Simulation summary

Formula & Symmetry & Functional & Remark & Result & measured \\
\hline
Cu2O5Y2 & Pna2_1 & r²SCAN+U & the magnetic order is undecided & maximum magnetic moment on an individual atom 0.67 μB; saturation magnetization 0.00 T; ferromagnetic stabilization energy relative to the lowest competing magnetic order 0.0 meV per magnetic atom & - \\
Lu4O5 & P-1 & DFT (r2SCAN) & the magnetic order is undecided & maximum magnetic moment on an individual atom 0.02 μB; saturation magnetization 0.02 T & - \\
Bi2Te5V & P4/mmm & r²SCAN+rVV10 & - & maximum magnetic moment on an individual atom 2.57 μB; saturation magnetization 0.14 T; magnitude of the spin polarisation P at the Fermi energy 8 %; ferromagnetic stabilization energy relative to the lowest competing magnetic order 39 meV per magnetic atom & - \\
SrY3Si4 & P-1 & r²SCAN+rVV10 & the magnetic order is undecided & maximum magnetic moment on an individual atom 0.06 μB; saturation magnetization 0.03 T; magnitude of the spin polarisation P at the Fermi energy 2 % & - \\
SiTi2 & Fddd & DFT (r2SCAN) & - & maximum magnetic moment on an individual atom 0.21 μB; saturation magnetization 0.01 T; magnitude of the spin polarisation P at the Fermi energy 12 % & - \\
CoLiN & Pnma & DFT (r2SCAN) & - & maximum magnetic moment on an individual atom 1.39 μB; saturation magnetization 0.00 T; ferromagnetic stabilization energy relative to the lowest competing magnetic order -55 meV per magnetic atom & - \\
Au5Pd7 & P-4m2 & DFT (r2SCAN) & the magnetic order is undecided & maximum magnetic moment on an individual atom 0.19 μB; saturation magnetization 0.05 T; magnitude of the spin polarisation P at the Fermi energy 34 %; ferromagnetic stabilization energy relative to the lowest competing magnetic order 0.0 meV per magnetic atom & - \\
BPbTi3 & Pm-3m & DFT (r2SCAN) & the magnetic order is undecided & maximum magnetic moment on an individual atom 0.21 μB; saturation magnetization 0.00 T; magnitude of the spin polarisation P at the Fermi energy 0.00 %; ferromagnetic stabilization energy relative to the lowest competing magnetic order -3 meV per magnetic atom & - \\
RbSr3Cu11AuO16 & Imm2 & hybrid DFT (HSE06) & the magnetic order is undecided & maximum magnetic moment on an individual atom 0.70 μB; saturation magnetization 0.03 T; ferromagnetic stabilization energy relative to the lowest competing magnetic order -81 meV per magnetic atom & - \\
CrLaS3 & Pnma & DFT (r2SCAN) & - & maximum magnetic moment on an individual atom 2.73 μB; saturation magnetization 0.00 T; ferromagnetic stabilization energy relative to the lowest competing magnetic order -6 meV per magnetic atom & - \\
GaCrVO4Cl & C2/m & r²SCAN+U & the magnetic order is undecided & maximum magnetic moment on an individual atom 2.40 μB; saturation magnetization 0.00 T; ferromagnetic stabilization energy relative to the lowest competing magnetic order -2 meV per magnetic atom & - \\
AlB2-type manganese diboride & P6/mmm & DFT (r2SCAN) & - & maximum magnetic moment on an individual atom 2.90 μB; saturation magnetization 0.00 T; magnitude of the spin polarisation P at the Fermi energy 0.00 %; ferromagnetic stabilization energy relative to the lowest competing magnetic order -212 meV per magnetic atom & ordered moment 2.6 μB (for Mn, 77 K), saturation moment per atom 0.0833 μB (AlB2 type, bulk magnetic measurements) \\
Th7Co4Ge2Si7 & Pm & DFT (r2SCAN) & - & maximum magnetic moment on an individual atom 0.46 μB; saturation magnetization 0.00 T; magnitude of the spin polarisation P at the Fermi energy 0.00 % & - \\
Mn3PtS6 & C2/m & DFT (r2SCAN) & - & maximum magnetic moment on an individual atom 4.16 μB; saturation magnetization 0.00 T; magnitude of the spin polarisation P at the Fermi energy 0.00 %; ferromagnetic stabilization energy relative to the lowest competing magnetic order -14 meV per magnetic atom & - \\
Co2Fe15Sm2 & Cm & DFT (r2SCAN) & 4f moments left out & maximum magnetic moment on an individual atom 2.94 μB; saturation magnetization 1.85 T; magnitude of the spin polarisation P at the Fermi energy 46 %; ferromagnetic stabilization energy relative to the lowest competing magnetic order 60 meV per magnetic atom & - \\
Sc3B4 & Immm & r²SCAN+rVV10 & - & maximum magnetic moment on an individual atom 0.20 μB; saturation magnetization 0.12 T; magnitude of the spin polarisation P at the Fermi energy 41 %; ferromagnetic stabilization energy relative to the lowest competing magnetic order 13 meV per magnetic atom & - \\
Heusler Co2NbSn & - & DFT (r2SCAN) & - & maximum magnetic moment on an individual atom 1.45 μB; saturation magnetization 0.60 T; magnitude of the spin polarisation P at the Fermi energy 93 %; ferromagnetic stabilization energy relative to the lowest competing magnetic order 85 meV per magnetic atom & saturation moment per atom 0.13 μB (L2_1) \\
V6InGa & Pm-3 & DFT (r2SCAN) & - & maximum magnetic moment on an individual atom 1.38 μB; saturation magnetization 0.00 T; magnitude of the spin polarisation P at the Fermi energy 0.00 %; ferromagnetic stabilization energy relative to the lowest competing magnetic order -59 meV per magnetic atom & - \\
Co2O6Ta & P-31m & DFT (r2SCAN) & - & maximum magnetic moment on an individual atom 0.32 μB; saturation magnetization 0.14 T; magnitude of the spin polarisation P at the Fermi energy 100 %; ferromagnetic stabilization energy relative to the lowest competing magnetic order 21 meV per magnetic atom & - \\
iron tetrafluoride & I4_1md & hybrid DFT (HSE06) & - & maximum magnetic moment on an individual atom 3.13 μB; saturation magnetization 0.00 T; ferromagnetic stabilization energy relative to the lowest competing magnetic order -9 meV per magnetic atom & - \\
As2Mg4O & Fd-3m & DFT (r2SCAN) & the magnetic order is undecided & maximum magnetic moment on an individual atom 0.12 μB; saturation magnetization 0.04 T; magnitude of the spin polarisation P at the Fermi energy 42 %; ferromagnetic stabilization energy relative to the lowest competing magnetic order 1 meV per magnetic atom & - \\
KCuFe2Se4·H2O & P41 & DFT (r2SCAN) & - & maximum magnetic moment on an individual atom 3.41 μB; saturation magnetization 0.00 T; ferromagnetic stabilization energy relative to the lowest competing magnetic order -386 meV per magnetic atom & - \\
Nb3O20Ru7 & Pmmn & DFT (r2SCAN) & the magnetic order is undecided & maximum magnetic moment on an individual atom 0.81 μB; saturation magnetization 0.00 T; magnitude of the spin polarisation P at the Fermi energy 0.00 % & - \\
CoF7Sn & Pnna & r²SCAN+U+rVV10 & - & maximum magnetic moment on an individual atom 3.15 μB; saturation magnetization 0.00 T; ferromagnetic stabilization energy relative to the lowest competing magnetic order -35 meV per magnetic atom & - \\
AgFeO4Se & P2_1/c & r²SCAN+U+rVV10 & - & maximum magnetic moment on an individual atom 3.90 μB; saturation magnetization 0.00 T; ferromagnetic stabilization energy relative to the lowest competing magnetic order -99.6 meV per magnetic atom & - \\
Ag3HfO5Rh & Cmcm & DFT (r2SCAN) & the magnetic order is undecided & maximum magnetic moment on an individual atom 0.43 μB; saturation magnetization 0.00 T; magnitude of the spin polarisation P at the Fermi energy 0.00 %; ferromagnetic stabilization energy relative to the lowest competing magnetic order -1 meV per magnetic atom & - \\
CeLaN2 & R-3m & DFT (r2SCAN) & the magnetic order is undecided & maximum magnetic moment on an individual atom 0.47 μB; saturation magnetization 0.00 T; magnitude of the spin polarisation P at the Fermi energy 0.00 %; ferromagnetic stabilization energy relative to the lowest competing magnetic order -2 meV per magnetic atom & - \\
Ni2In2O5 & P-1 & r²SCAN+U & - & maximum magnetic moment on an individual atom 1.67 μB; saturation magnetization 0.00 T; ferromagnetic stabilization energy relative to the lowest competing magnetic order -45.9 meV per magnetic atom & - \\
Magnéli phase O9V5 & - & r²SCAN+U & - & maximum magnetic moment on an individual atom 1.42 μB; saturation magnetization 0.58 T; magnitude of the spin polarisation P at the Fermi energy 100 %; ferromagnetic stabilization energy relative to the lowest competing magnetic order 10 meV per magnetic atom & - \\
AgCuF4 & P-1 & r²SCAN+U & - & maximum magnetic moment on an individual atom 0.77 μB; saturation magnetization 0.00 T; ferromagnetic stabilization energy relative to the lowest competing magnetic order -33.7 meV per magnetic atom & - \\
Mn4Ni2O12Zn3 & C2/c & r²SCAN+U & - & maximum magnetic moment on an individual atom 3.34 μB; saturation magnetization 0.54 T; ferromagnetic stabilization energy relative to the lowest competing magnetic order -15 meV per magnetic atom & - \\
Co2NbW & R3m & DFT (r2SCAN) & the magnetic order is undecided & maximum magnetic moment on an individual atom 1.86 μB; saturation magnetization 0.00 T; magnitude of the spin polarisation P at the Fermi energy 2 %; ferromagnetic stabilization energy relative to the lowest competing magnetic order -12 meV per magnetic atom & - \\